First-principles data

Within a photodiode's simulation (drift-diffusion, with HSE06's gap and AMSET on r²SCAN's bands), GeSbSe (Pnna) is found to have a saturation current density of 195.4 A/cm² and a quantum efficiency at 355 nm of 100 %.